MACE-MPA-0 (machine-learned potential) predicts that CoFeNi2 [P4mm] has a cell volume of 44.86 Å³ and a number of atoms in the cell of 4. PET-OMAD-S (machine-learned potential) predicts that ScInN<sub>2</sub> [Pmmn] has a volume of the conventional unit cell of 94.79 Å³, a number of atoms in the cell of 8 and a volume per atom of 11.85 Å³. GGA-PBE gives HfGeO<sub>4</sub> [F222] a cell volume of 302.8 Å³, a number of atoms in the cell of 24 and a volume per atom of 12.62 Å³. r²SCAN gives Rb<sub>2</sub>LiIrF<sub>6</sub> [Fm-3m] a cell volume of 560.4 Å³ and a number of atoms in the cell of 40. PET-MAD-S 1.6 (machine-learned potential) gives Ca<sub>3</sub>In<sub>2</sub>Ge [Cmmm] a cell volume of 322.9 Å³ and a number of atoms in the cell of 12. r²SCAN gives La<sub>8</sub>CoRuPd<sub>2</sub> [P2/m] a cell volume of 392.5 Å³ and a number of formula units Z of 1. GGA-PBE gives CSiO4 [Cmmm] a cell volume V of 99.12 Å³ and a number of formula units Z of 2. r²SCAN+rVV10 predicts that Li<sub>3</sub>BiTe<sub>3</sub> [R-3] has a volume of the conventional unit cell (hexagonal axes) of 1203 Å³ and a number of formula units Z of 6. PET-OMat-S (machine-learned potential) gives NaLa<sub>2</sub>TlSe<sub>2</sub>S<sub>2</sub> [P2/m] a unit-cell volume (8 atoms) of 239.1 Å³ and a volume per atom of 29.89 Å³. r²SCAN gives InAl3NSb3 [Pmm2] a unit cell volume (Z = 1) of 192.8 Å³. rVV10 predicts that Hf<sub>3</sub>TaSe<sub>7</sub>Te [P3m1] has a volume of the unit cell of 307.3 Å³, a number of formula units Z of 1 and a volume per atom of 25.61 Å³. r²SCAN predicts that Sc<sub>4</sub>Fe<sub>2</sub>Ga<sub>5</sub> [P2/m] has a cell volume (Z = 1) of 193.3 Å³. r²SCAN predicts that Sb2C6AsF9 [Pm] has a volume of the unit cell of 261.2 Å³, a number of atoms in the cell of 18 and a volume per atom of 14.51 Å³. PET-OMat-S (machine-learned potential) predicts that Cu2ZnPbSe4 [I-4] has a unit cell volume (16 atoms) of 393.7 Å³ and a volume per atom of 24.61 Å³. r²SCAN predicts that YbAlSi [I4<sub>1</sub>md] has a cell volume V (12 atoms) of 247.1 Å³. r²SCAN gives LiCa<sub>3</sub>Al<sub>6</sub>O<sub>12</sub> [P6<sub>3</sub>mc] a volume of the conventional unit cell (44 atoms) of 753.3 Å³ and a volume per atom of 17.12 Å³.